## HfBi2PbO6 (space group R3, rhombohedral)
DFT-HSE06 results
conventional cell volume (hexagonal axes): 475.6 Å³
number of atoms in the cell: 30